Computed values

[DFT (PBE)] ZrTiCu (space group Cmcm, no. 63): total magnetic moment = 0.00 μB per formula unit
[DFT (r2SCAN)] CuBS₂ (space group Pmc2₁, no. 26): magnetic moment = 0.00 μB per formula unit
[DFT (PBE)] TaCrP₂ (space group P3m1, no. 156) (remark: another spin order may be lower): total magnetic moment per formula unit = 1.40 Bohr magnetons
[DFT (r2SCAN)] Sr₂SiS₄ (space group P2₁/m, no. 11): total magnetic moment per formula unit = 0.00 Bohr magnetons
[DFT (r2SCAN)] SrCa₁₁ (space group P6/mmm, no. 191): total magnetic moment = 0.63 μB per formula unit
[r2SCAN+rVV10] NaRhSi (space group P4/nmm, no. 129): magnetic moment = 0.00 μB/formula unit
[DFT (r2SCAN)] MgBeO2 (space group Pca21): magnetic moment = 0.00 μB per formula unit
[r2SCAN+rVV10] MoPt₃P₅ (space group P3m1, no. 156) (remark: the magnetic order is undecided): net moment per formula unit = 1.01 μB
[DFT (r2SCAN)] Sc₆Sb₅Te (space group C2/m, no. 12): net magnetic moment = 0.00 μB per formula unit
[DFT (r2SCAN)] K₂SrCoH₅ (space group I4mm, no. 107): net moment = 0.00 μB/formula unit
[DFT (r2SCAN)] Ni₈LiCu₃ (space group P3̄m1, no. 164) (remark: another spin order may be lower): total magnetic moment per formula unit = 4.99 Bohr magnetons
[r2SCANh] manganese(II) sulfide (space group Cmc2₁, no. 36): total spin moment = 0.00 μB/formula unit
[DFT (r2SCAN)] Ce₂Ni₁₂P₇ (space group P6̄, no. 174) (remark: the magnetic order is undecided): total spin moment = 1.39 μB per formula unit
[DFT (r2SCAN)] Hf₂Nb₃Cu₂ (space group Cmmm, no. 65): total spin moment = 0.00 μB/formula unit
[r2SCAN+rVV10] RbNbTeO₆ (space group Imma, no. 74): net moment = 0.00 μB/formula unit
[DFT (r2SCAN)] Ti₄GeN₂ (space group Cmcm, no. 63): net moment per formula unit = 0.00 μB